Calculated properties

At the r2SCAN level, Co3ZrB2 (R-3m) shows an energy above hull of 47 meV/atom, a cohesive energy of 5.86 eV/atom, a states at Fermi level of 0.37 per eV per atom, an unenhanced Sommerfeld coefficient of 5.28 mJ/(mol K²) and a density of 7.98 g/cm³.
According to r2SCAN, In3PdIr2Mg3 (P-62m) has an energy above hull of 79 meV/atom, a cohesive energy of 3.79 eV/atom, a states at Fermi level of 0.36 per eV per atom, an unenhanced Sommerfeld coefficient of 7.65 mJ/(mol K²), a density of 9.33 g/cm³ and a formation energy with spin-orbit coupling of -0.372 eV/atom.
At the r2SCAN level, Zn2PdCaSi (Imm2) shows an energy above hull of 60 meV/atom, a cohesive energy of 3.26 eV/atom, a states at Fermi level of 0.46 per eV per atom, an unenhanced Sommerfeld coefficient of 5.40 mJ/(mol K²) and a density of 5.64 g/cm³.
According to r2SCAN, NbMoMn4 (F-43m) has an energy above hull of 101 meV/atom, a cohesive energy of 4.11 eV/atom, a states at Fermi level of 1.15 per eV per atom, an unenhanced Sommerfeld coefficient of 16.26 mJ/(mol K²) and a density of 7.94 g/cm³.
At the r2SCAN level, In16Co3La4 (P4/mmm) shows an energy above hull of 29 meV/atom, a cohesive energy of 3.36 eV/atom, a states at Fermi level of 0.27 per eV per atom, an unenhanced Sommerfeld coefficient of 14.7 mJ/(mol K²) and a density of 7.77 g/cm³.
At the r2SCAN level, PdNbTa (I4mm) shows an energy above hull of 43 meV/atom, a cohesive energy of 6.39 eV/atom, a states at Fermi level of 0.85 per eV per atom, an unenhanced Sommerfeld coefficient of 6.00 mJ/(mol K²), a density of 12.54 g/cm³ and a formation energy with spin-orbit coupling of -0.222 eV/atom.
According to r2SCAN, MgPd2Sn (P4/mmm) has an energy above hull of 32 meV/atom, a cohesive energy of 3.93 eV/atom, a states at Fermi level of 0.32 per eV per atom, an unenhanced Sommerfeld coefficient of 3.00 mJ/(mol K²), a density of 8.80 g/cm³ and a formation energy with spin-orbit coupling of -0.628 eV/atom.
At the r2SCAN level, Pd8As (I4/mmm) shows an energy above hull of 69 meV/atom, a cohesive energy of 4.08 eV/atom, a states at Fermi level of 1.16 per eV per atom, an unenhanced Sommerfeld coefficient of 24.57 mJ/(mol K²) and a density of 11.44 g/cm³.
According to r2SCAN+rVV10, Ce2CaRb3Se6 (C2/m) has an energy above hull of 0.0 meV/atom, a cohesive energy of 4.40 eV/atom, a states at Fermi level of 0.91 per eV per atom, an unenhanced Sommerfeld coefficient of 25.8 mJ/(mol K²) and a density of 4.58 g/cm³.
At the r2SCAN level, Ga2InIr2 (P4/mbm) shows an energy above hull of 99 meV/atom, a cohesive energy of 4.80 eV/atom, a states at Fermi level of 0.25 per eV per atom, an unenhanced Sommerfeld coefficient of 2.95 mJ/(mol K²), a density of 13.32 g/cm³ and a formation energy with spin-orbit coupling of -0.311 eV/atom.
According to r2SCAN+rVV10, BiCoLa3 (Pnma) has an energy above hull of 1 meV/atom, a cohesive energy of 4.63 eV/atom, a states at Fermi level of 0.54 per eV per atom, an unenhanced Sommerfeld coefficient of 6.40 mJ/(mol K²), a density of 7.55 g/cm³ and a formation energy with spin-orbit coupling of -0.576 eV/atom.
At the r2SCAN level, Ni4La2Ge3P (P4mm) shows an energy above hull of 16 meV/atom, a cohesive energy of 4.95 eV/atom, a states at Fermi level of 0.62 per eV per atom, an unenhanced Sommerfeld coefficient of 14.7 mJ/(mol K²) and a density of 7.51 g/cm³.